r²SCAN+U shifted to the HSE06 gap gives SnCrF₄ in I4₁md an onset of direct absorption at 1 per μm of 3.52 eV, a calculated onset above band gap of 0.05 eV, an onset of direct absorption at 10 per μm of 3.66 eV, a direct absorption at 589 nm of 0.00 per μm and an efficiency of an ideal solar cell 0.5 μm thick by direct absorption of 1.1 %.